compound  space group  case  functional  electronic specific heat coefficient [mJ/(mol K²)]
Pt3Ir2Co  Cmmm  -  PBEsol+DMFT  37.506
NiAg2In4  R-3m  -  PBEsol+DMFT  7.826
Nb2Ru  I4/mmm  -  PBEsol+DMFT  8.043
Nb6ON5  I4/mmm  -  PBEsol+DMFT  19.68
Mo3VO8  Pmm2  -  PBEsol+DMFT  82.51
CoPt3Se8  R-3m  -  PBEsol+DMFT  10.72
RuSb (010) surface  Pnma  thickness t = 3.8 Å  PBEsol+DMFT  8.274
ScZrTi2P2  I4mm  -  PBEsol+DMFT  12.996
TiNbWN3  P-6  -  PBEsol+DMFT  0.732
NbVCu2Ge4  P4mm  -  PBEsol+DMFT  7.776
V2Ru3Zn  P4/mmm  uniaxial [001] strain of -2.4%  PBEsol+DMFT  11.832
BaPd2SnSb (010) surface  P21/m  thickness t = 9.3 Å  PBEsol+DMFT  9.790
ZrVNb2  Imm2  -  PBEsol+DMFT  34.068
Ru2Ir3Co2 (100) surface  C2/m  thickness t = 13.0 Å  PBEsol+DMFT  39.235
PtPd2Al  P4/mmm  keeping the PtPd2In lattice  PBEsol+DMFT  5.724
FeIr3  P4/mmm  (001)-plane biaxial strain: +2.25%, cell clamped out of plane  PBEsol+DMFT  18.080